Calculated properties

- InAl$_2$P$_3$ [Cc], hydrogen interstitial defect (H$_{\mathrm{i}}$), in the growth that favours it most: r2SCAN with HSE06 band edges formation energy with Fermi level in mid gap 1.88 eV
- NbO(AsO$_4$) [P4/n], silicon-for-arsenic substitution (SiAs), in the growth that favours it most: r2SCAN with HSE06 band edges formation energy with Fermi level in mid gap 0.75 eV
- MgZnSeS [P3m1], vanadium-for-magnesium substitution, in the growth that favours it most: r2SCAN with HSE06 band edges formation energy with Fermi level in mid gap 0.66 eV
- MgCdSe2 [P-4m2], N on Se's site, in the growth that favours it most: r2SCAN+rVV10 with HSE06 band edges formation energy with Fermi level in mid gap 2.51 eV
- LaBiCu$_2$O$_2$Se$_2$ [P4mm], tin-for-bismuth substitution (SnBi), in the growth that favours it most: r2SCAN with HSE06 band edges formation energy with Fermi level in mid gap 1.74 eV
- ordered Hg$_{0.25}$Cd$_{0.75}$Cl$_2$ [R$\bar{3}$m], lithium-for-cadmium substitution (LiCd), in equilibrium with the phases into which the crystal would decompose: r2SCAN+rVV10 with HSE06 band edges (remark: further charges may be stable) formation energy with Fermi level in mid gap 0.69 eV
- Sr2Ge3O8 [C2/m], O vacancy, site 8j at 0.09 0.22 0.88, in the growth that favours it most: r2SCAN with HSE06 band edges (remark: further charges may be stable) formation energy with Fermi level in mid gap 0.58 eV
- BaCaMgSbP [Cmc2$_1$], potassium-for-barium substitution (KBa), in the growth that favours it most: r2SCAN+rVV10 with HSE06 band edges formation energy with Fermi level in mid gap 0.79 eV
- spinel Y$_2$MgSe$_4$, zirconium-for-yttrium substitution (ZrY), in the growth that favours it most: r2SCAN+rVV10 with HSE06 band edges (remark: further charges may be stable) formation energy with Fermi level in mid gap -0.30 eV
- Cs$_2$LiAl$_3$F$_{12}$ [R$\bar{3}$m], vacant fluorine site (VF), site 18h at 0.14 0.86 0.93, in the growth that favours it most: r2SCAN with HSE06 band edges formation energy with Fermi level in mid gap -0.88 eV
- Mg$_2$GaPN$_4$ [Pmn2$_1$], zinc-for-gallium substitution (ZnGa), in the growth that favours it most: r2SCAN with HSE06 band edges (remark: further charges may be stable) formation energy with Fermi level in mid gap 0.77 eV
- MgCdSi$_2$As$_4$ [I$\bar{4}$], lithium-for-cadmium substitution (LiCd), in the growth that favours it most: r2SCAN with HSE06 band edges formation energy with Fermi level in mid gap 0.15 eV